ordered Sr₀.₅Ca₀.₅Se [P4/nmm] by r2SCAN+rVV10 -> heat of formation -2.3 eV/atom
Sc2HfCu [P4/mmm] by DFT (r2SCAN) -> heat of formation -0.1 eV/atom
MoSc₅ [Cm] by DFT (r2SCAN) -> heat of formation 0.1 eV/atom
NaNdS₂ [R-3m] by DFT (r2SCAN) -> heat of formation -2.1 eV/atom
CrSnS3 [P21/m] by r2SCAN+rVV10 -> heat of formation -0.7 eV/atom
HfSiTi [P4/nmm] by DFT (r2SCAN) -> heat of formation -0.8 eV/atom
GePt₂S₆ [P-31m] by r2SCAN+rVV10 -> heat of formation -0.5 eV/atom
BN₂Nd [R-3c] by DFT (r2SCAN) -> heat of formation -1.5 eV/atom
BaMgCu2 [R3m] by DFT-PBEsol -> heat of formation 0.0 eV/atom
Co₃Ru₄Ta [Im-3m] by DFT (r2SCAN) -> heat of formation 0.0 eV/atom
HfS₂Se₄Sn₂ [P3m1] by r2SCAN+D3(BJ) -> heat of formation -0.9 eV/atom
CuMo [R-3m] by hybrid DFT (HSE06) (remark: doubtful: it includes the strain energy of another functional's geometry) -> heat of formation 0.5 eV/atom
LaNi2GeSb [P4/nmm] by DFT-PBEsol -> heat of formation -0.8 eV/atom
Br₆SnTi [C2/m] by SCAN (remark: doubtful: it includes the strain energy of another functional's geometry) -> heat of formation -1.2 eV/atom
AgCu23Ta8Se32 [P-42m] by r2SCANh -> heat of formation -0.7 eV/atom
Cl₃CsIn [I4/m] by MS2 -> heat of formation -1.6 eV/atom
CHfTi [C2/m] by DFT (r2SCAN) -> heat of formation -0.7 eV/atom
CuAuSb [F-43m] by DFT (r2SCAN) -> heat of formation 0.0 eV/atom
As₂CoZr [P4/nmm] by DFT (r2SCAN) -> heat of formation -0.7 eV/atom
OPt [F-43m] by MACE-MPA-0 (machine-learned potential) -> heat of formation 0.5 eV/atom [observed: OPt (P42/mmc): formation enthalpy -71.2 kJ/mol (298 K)]
KSe₄Ti₂ [P2/m] by r2SCAN+rVV10 -> heat of formation -1.4 eV/atom
Be₂Se₃Zn [Cc] by DFT-PBEsol -> heat of formation -0.7 eV/atom
Ba2Au7Ge [P-4m2] by DFT (r2SCAN) -> heat of formation -0.5 eV/atom
CaPdPt₂Si₂ [P-3m1] by DFT (r2SCAN) -> heat of formation -0.9 eV/atom
Ga3GeSe2 [Immm] by PET-OMAD-S (machine-learned potential) -> heat of formation -0.2 eV/atom
CHf₂N₂Zr [P3m1] by rev-vdW-DF2 -> heat of formation -1.8 eV/atom
K6HgO2 [P-31m] by r2SCAN+rVV10 -> heat of formation -0.8 eV/atom
Ba₃O₉Ru₂ [R-3c] by DFT (r2SCAN) -> heat of formation -2.0 eV/atom
Na₃B₅O₉·H₂O [Pca2₁] by DFT (r2SCAN) -> heat of formation -2.3 eV/atom
Cd₂Se₃Zn [Cc] by r2SCAN+rVV10 -> heat of formation -0.8 eV/atom
IrRu₇ [Fm-3m] by RPA@r2SCAN -> heat of formation 0.1 eV/atom
Al₁₂Nb₂W [Cm] by TM (remark: doubtful: it includes the strain energy of another functional's geometry) -> heat of formation -0.2 eV/atom